First-principles data

Formula	Symmetry	Method	Result
AgLi3	Fm-3m, cubic	PET-MAD-S 1.6 (machine-learned potential)	unit cell volume 264.3 Å³; number of atoms in the cell 16
SrMg2PAs	P3m1	r2SCAN	volume of the conventional unit cell 120.4 Å³; number of formula units Z 1
ordered TaGa0.75Al0.25	Pmm2, orthorhombic	r2SCAN	cell volume (8 atoms) 129.9 Å³; volume per atom 16.24 Å³
HfRuFeGe	F-43m	PBEsol	conventional cell volume 224.1 Å³; number of formula units Z 4
TiNbCr4	F-43m	MACE-MPA-0 (machine-learned potential)	unit-cell volume 331.0 Å³; number of formula units Z 4
FeMnV2	P4/mmm, tetragonal	r2SCAN	volume of the unit cell (4 atoms) 53.04 Å³
RbAlO2 (rubidium aluminate)	Pna2_1, orthorhombic	PBE+D3(BJ)	conventional cell volume 252.2 Å³; number of formula units Z 4
cotunnite strontium fluoride	-	PET-MAD-S 1.6 (machine-learned potential)	volume of the conventional unit cell 177.0 Å³; number of atoms in the cell 12; volume per atom 14.75 Å³
Fe3IrSc2	R-3m, rhombohedral	r2SCAN	volume of the conventional unit cell (hexagonal axes, 18 atoms) 274.9 Å³
Sr4Mn2TlO9	Fmm2	PBE+U	volume of the conventional unit cell 898.6 Å³; number of formula units Z 4; volume per atom 14.04 Å³
GaN3Sc2	P-3m1, trigonal	MACE-MPA-0+D3(BJ) (machine-learned potential)	unit cell volume (Z = 1) 63.50 Å³; volume per atom 10.58 Å³
RbLiSe	P4/nmm	PBEsol	unit cell volume 154.4 Å³; number of formula units Z 2
Ni3Cu2Al	C2/m	PBEsol	conventional cell volume (Z = 2) 132.5 Å³
Mg3Ta3Nb3O11	P3m1	r2SCAN	cell volume V (20 atoms) 236.4 Å³
Hg2SSe5Zn4	Cm, monoclinic	PET-OMAD-S (machine-learned potential)	unit cell volume 570.6 Å³; number of formula units Z 2
VNbMoP3	R3	r²SCAN+SOC	volume of the conventional unit cell (hexagonal axes, 18 atoms) 263.1 Å³
K2PdF4 (potassium tetrafluoropalladate(II))	I4/mmm, tetragonal	vdW-DF-cx	unit cell volume (Z = 2) 241.3 Å³
Ba2ErO6P	Fm-3m, cubic	r2SCAN	unit cell volume (40 atoms) 511.2 Å³
As5Ga7P2	R3m, rhombohedral	PBEsol	cell volume (hexagonal axes) 919.8 Å³; number of atoms in the cell 42
ordered Y2In0.5Al0.5	P-6m2, hexagonal	r²SCAN+SOC	unit cell volume 165.3 Å³; number of atoms in the cell 6
TaMo3W2Al2	I4mm	optB88-vdW	unit-cell volume (Z = 2) 256.3 Å³
chalcopyrite CuGaSe2	I-42d	CHGNet 0.3.0+D3(BJ) (machine-learned potential)	cell volume 345.8 Å³; number of formula units Z 4; volume per atom 21.61 Å³
GeLaNRu2Si	I4mm, tetragonal	r2SCAN	conventional cell volume 200.4 Å³; number of formula units Z 2
Cd2PoSe	I-42d, tetragonal	r2SCAN	cell volume V (16 atoms) 532.9 Å³